Simulation summary

When Pd₂B(010) on top of GaSb(110) is calculated with r²SCAN+rVV10, the shortest distance across is 2.38 Å and the interface dipole is 0.0286 eV.
We ran r²SCAN+rVV10 on Ti₃SiC₂(0001) on top of BaCO₃(100) and found that its shortest distance across is 2.02 Å and its interface dipole is 2.26 eV.
We ran r²SCAN+rVV10 on SnNb₂O₆(100) on top of trigonal SiO₂(101̄0) and found that its shortest distance across is 1.64 Å and its interface dipole is -2.70 eV.
We ran r²SCAN+rVV10 on Au(111) on top of WSe₂(0001) and found that its shortest distance across is 2.96 Å and its interface dipole is 0.870 eV.
When ferroelectric orthorhombic HfO₂(100) on top of CaSO₄(010) is calculated with r²SCAN+rVV10, the shortest distance across is 2.31 Å.
We ran r²SCAN+rVV10 on hexagonal La(0001) on top of La₂SiO₅(010), coincidence cell 2 and found that its shortest distance across is 2.42 Å and its interface dipole is 1.37 eV.
When Al(100) on top of CdSnP₂(110) is calculated with r²SCAN+rVV10, the shortest distance across is 2.35 Å and the interface dipole is -0.246 eV.
We ran r²SCAN+rVV10 on TaN(101̄1) (P6̄2m) on top of MgGeN₂(010) and found that its shortest distance across is 1.97 Å and its interface dipole is -0.171 eV.
When Au(110) on top of NaInSe₂(011̄2), coincidence cell 3 is calculated with r²SCAN+rVV10, the shortest distance across is 2.61 Å and the interface dipole is -0.0338 eV.
We ran r²SCAN+rVV10 on PdCoO₂(011̄2) on top of ScNiSb(110) and found that its shortest distance across is 2.00 Å and its interface dipole is 1.03 eV.
When Cu₃Au(110) on top of ScAlO₃(001) is calculated with r²SCAN+rVV10, the shortest distance across is 1.92 Å and the interface dipole is 0.21 eV.
When SrGa₄(112) on top of orthorhombic perovskite BaTiO₃(100) is calculated with r²SCAN+rVV10, the shortest distance across is 1.98 Å and the interface dipole is -0.36 eV.